First-principles data

Calculations on cerussite (PbCO3) (Pnma) with r²SCAN+rVV10 yield a unit cell volume of 263.8 Å³ and a number of atoms in the cell of 20.
Calculations on Sc6Bi3SbTe2 (C2) with DFT (r2SCAN) yield a unit-cell volume of 633.5 Å³ and a number of atoms in the cell of 24.
Calculations on VAgZn6 (P4/mmm) with BEEF-vdW yield a unit cell volume of 121.8 Å³ and a number of formula units Z of 1.
Calculations on InGaNAs (R3m) with PET-OMat-S (machine-learned potential) yield a unit cell volume (hexagonal axes) of 235.9 Å³ and a number of formula units Z of 3.
With vdW-DF-cx, we obtain for LaOs2Zn2C (P4/mmm) a cell volume V (Z = 1) of 94.02 Å³.
With r²SCAN+rVV10, we obtain for Rb2PdI5 (P4/mmm) a unit cell volume (Z = 1) of 337.2 Å³.
Calculations on ζ-Mn2N with DFT (PBE) yield a cell volume of 117.1 Å³ and a number of atoms in the cell of 12.
With GFN1-xTB (tight binding), we obtain for Si7C (P-43m) a cell volume of 151.1 Å³ and a number of formula units Z of 1.
With MACE-MPA-0 (machine-learned potential), we obtain for MgTaO3 (Pm-3m) a volume of the unit cell of 63.41 Å³, a number of atoms in the cell of 5 and a volume per atom of 12.68 Å³.
Calculations on AgAl2S4 (I4/mmm) with DFT (PBE) yield a unit cell volume of 307.0 Å³ and a number of formula units Z of 2.
With DFT (r2SCAN), we obtain for CaGe(BO3)2 (R-3) a conventional cell volume (hexagonal axes) of 300.0 Å³ and a number of formula units Z of 3.
Calculations on NaLiInGaS4 (I-4) with MACE-MPA-0 (machine-learned potential) yield a volume of the unit cell of 385.7 Å³ and a number of atoms in the cell of 16.
With DFT (r2SCAN), we obtain for CsPdAs (P21/c) a conventional cell volume of 367.2 Å³ and a number of formula units Z of 4.
Calculations on CaCdN (P4/nmm) with DFT (r2SCAN) yield a cell volume (Z = 2) of 105.3 Å³.
With r²SCAN+U, we obtain for NaFe2F7 (C2/c) a volume of the unit cell (Z = 4) of 566.4 Å³.
With DFT (r2SCAN), we obtain for La2Cu3ZnSn4 (P-4m2) a unit cell volume (Z = 1) of 218.6 Å³.
With DFT (r2SCAN), we obtain for Sr5Mg4In (P4/mmm) a volume of the unit cell of 361.6 Å³ and a number of atoms in the cell of 10.
Calculations on Ni2In2O5 (Cmc21) with PBE+U yield a unit cell volume (Z = 4) of 476.3 Å³.
Calculations on tetragonal rutile VO2 with DFT (PBEsol) (remark: doubtful) yield a volume of the unit cell (Z = 2) of 57.88 Å³.
With r²SCAN+rVV10, we obtain for Sb2SiTe4 (R3m) a unit cell volume (hexagonal axes, Z = 3) of 638.0 Å³.
Calculations on Cd2NbC2 (Imm2) with PET-OMat-S (machine-learned potential) yield a volume of the conventional unit cell of 190.1 Å³ and a number of atoms in the cell of 10.
With DFT (r2SCAN), we obtain for BaMg6Au4 (P-6m2) a volume of the unit cell (Z = 1) of 236.9 Å³ and a volume per atom of 21.53 Å³.
With DFT (PBEsol), we obtain for In5Ga2As7 (I-4m2) a unit cell volume (28 atoms) of 743.6 Å³.
Calculations on Ca4Bi3SbO14 (C2/m) with DFT (PBEsol) yield a unit cell volume (Z = 2) of 607.6 Å³.